When a (11-20)-oriented In2 Yb1 surface (No. 194) is calculated with r²SCAN+rVV10, the surface formation energy is 1.1 J m⁻².
When a slab model of the (0001) surface of Co1 Ir4 (roughly 11 Å in thickness, a {111} face of the cubic parent, outermost iridium substituted with platinum) is calculated with PBEsol, the workfunction is 5.7 eV.
When Ba1 O6 Os1 Sc1 (No. 149) is calculated with r2SCAN, the nearest-neighbour Os–O distance is 1.88 angstrom, the nearest-neighbour Sc–O distance is 2.09 angstrom and the nearest-neighbour Ba–O distance is 2.70 angstrom.
We ran r2SCAN on WMoSi4 (C2/m) and found that its Fermi-level DOS including spin-orbit effects is 0.07 per eV per atom.
We ran HSE06 on O13 P2 V4 (No. 1) and found that its largest absolute integrated magnetization in any V atomic sphere is 0.78 μB and its largest absolute integrated magnetization in any O atomic sphere is 0.12 μB.
We ran r2SCAN on Na6Sr3P4S16 (R3m) and found that its average volume per atom is 23 A^3/atom.
We ran r²SCAN+U on F1 Np1 O4 P1 (No. 62) and found that its O 2p PDOS per atom integrated over occupied states is 4.9, its occupied O 2p band center relative to the valence band maximum is -3.23 eV, its F 2p PDOS per atom integrated over occupied states is 5.5 and its occupied F 2p band center relative to the valence band maximum is -3.79 eV.
When mobile electrons in Ga2 Ge1 Na2 S6 (No. 43) is calculated with r²SCAN + SOC, the thermopower S with 1e+18 carriers/cm³ at 300 K is -538 μV K⁻¹, the thermopower S with 1e+19 carriers/cm³ at 300 K is -346 μV K⁻¹ and the thermopower S with 1e+20 carriers/cm³ at 300 K is -181 μV K⁻¹.
When Ba3 Fe2 Gd1 O9 (No. 156) is calculated with HSE06, the calculated band gap is 0.9 eV.
We ran r2SCAN on Ag1 Br2 Fe1 I2 (No. 5) (remark: doubtful) and found that its m_h* (harmonic average over directions) is 1.205 mₑ.
When Ni4 Sb4 Ti3 (No. 121) is calculated with r²SCAN + SOC (remark: The undoped crystal's own electrons and holes change the coefficient by 10 μV/K or more up to 10¹⁸ per cm³ at 600 K and up to 10²⁰ at 900 K, and the second set's often at heavier doping and lower temperature too. Those values, of which some even have their sign reversed, hang on the gap, and on giving electrons and holes the same relaxation time. HSE06 gives these bands a gap of 0.81 eV), the Seebeck coefficient S (undoped, DOS scattering, 600 K) is -204 μV K⁻¹ and the Seebeck coefficient S (undoped, DOS scattering, 900 K) is -202 μV K⁻¹.
We ran r2SCAN on Gd2HfO5 (C2/c) and found that its mean combined spin moment of each Gd atom and the polarization it induces is 7 μB.